DFT results

| crystal | space group | theory | small-sphere absorption in water over the 400–700 nm range [μm²/μm³] | small-sphere absorption in water over the 700–1350 nm range [μm²/μm³] |
|---|---|---|---|---|
| BiRh<sub>3</sub>Te | Pmc2<sub>1</sub> | r²SCAN | 15 | 4.2 |